orthorhombic ordered Cs0.25Rb0.5K0.25F (#44), using the CsRb2AgF4 cell parameters
functional: PBE0
calculated minimum direct energy gap: 7.532 eV